{"formula": "Fm-3m CeO2(110) on Fm-3m AgCl(110)", "xc": "r²SCAN+rVV10", "work per unit area to separate the interface into two free surfaces [J/m²]": 1.17, "shortest interatomic distance across the interface [Å]": 2.26, "interface dipole barrier [eV]": -3.12}